compound; space group; method; result
CaTiZnGa; F-43m; r²SCAN; volume of the conventional unit cell (Z = 4) 311.0 Å³
WIr2Ni; I4/mmm; HISS; volume of the conventional unit cell (Z = 2) 107.3 Å³
Sn2S3Te; C2/m; HSE06+D3(BJ); "volume of the conventional unit cell 576.0 Å³; number of atoms in the cell 24; volume per atom 24.00 Å³"
LaFe9Si4; I4/mcm; GGA-PBE; "volume of the conventional unit cell (Z = 4) 711.2 Å³; volume per atom 12.70 Å³"
skutterudite rhodium triantimonide; -; r²SCAN; "volume of the conventional unit cell 807.4 Å³; number of atoms in the cell 32; volume per atom 25.23 Å³"
TlVO3; Pbcm; r²SCAN; "volume of the conventional unit cell 333.2 Å³; number of atoms in the cell 20"
VWSe3Te; P3m1; rVV10; volume of the conventional unit cell (6 atoms) 134.9 Å³
BiCu2O4; I4_1/a; r2SCAN+U+rVV10; volume of the conventional unit cell (Z = 4) 321.2 Å³
vacancy-ordered double perovskite cesium platinum iodide; -; GGA-PBEsol; "volume of the conventional unit cell 1437 Å³; number of atoms in the cell 36"
Fe3Co2; P4/mmm; MACE-MPA-0 (machine-learned potential); "volume of the conventional unit cell (10 atoms) 117.1 Å³; volume per atom 11.71 Å³"
Hf2Nb4C5; C2; PET-OMat-S (machine-learned potential); "volume of the conventional unit cell 281.4 Å³; number of formula units Z 2"
perovskite-type YRh3B; Pm-3m; r²SCAN; volume of the conventional unit cell (5 atoms) 73.08 Å³
Sr4Cd3Ga; Pmm2; GGA-PBEsol; "volume of the conventional unit cell (Z = 1) 261.3 Å³; volume per atom 32.66 Å³"
Na6CTe; Pmmm; PET-OMAD-S (machine-learned potential); volume of the conventional unit cell (Z = 1) 253.2 Å³
Ca2As5P; Cm; PET-OMAD-S (machine-learned potential); "volume of the conventional unit cell 348.3 Å³; number of formula units Z 2; volume per atom 21.77 Å³"
SrCrN3; P2_1/m; r²SCAN; volume of the conventional unit cell (10 atoms) 137.2 Å³
YCrO4; I41/amd; PBEsol, at 300 K with vibrations, on the crystal relaxed again in that; volume of the conventional unit cell (Z = 4) 313.7 Å³
W2CoPt; Pmm2; PET-OMat-S (machine-learned potential); "volume of the conventional unit cell (Z = 1) 57.94 Å³; volume per atom 14.49 Å³"
MnV5O6; C2/m; r2SCAN+U; "volume of the conventional unit cell 244.3 Å³; number of atoms in the cell 24"
Li4NiPdO6; C2; r2SCAN+U; "volume of the conventional unit cell (Z = 2) 202.6 Å³; volume per atom 8.440 Å³"
ScIn2S4; R-3m; r2SCAN+D3(BJ); "volume of the conventional unit cell (hexagonal axes) 504.5 Å³; number of formula units Z 3"
In3P2As; P3m1; LDA; "volume of the conventional unit cell 153.4 Å³; number of atoms in the cell 6"
Hf15Ti16MnAl16; P-3m1; r²SCAN; volume of the conventional unit cell (48 atoms) 864.0 Å³
Ta4NbN5; P-6m2; GGA-PBEsol; volume of the conventional unit cell (10 atoms) 106.4 Å³